Computed values

Calculations on Cd2SSe in P-4m2 (under biaxial strain of +3% in the (110) plane) with r²SCAN yield a strain normal to the (110) plane of -4.625 %.

With r²SCAN, we obtain for Ag5Li3 in P4/mmm (under biaxial strain of -0.5% in the (110) plane) a strain normal to the (110) plane of 0.743 %.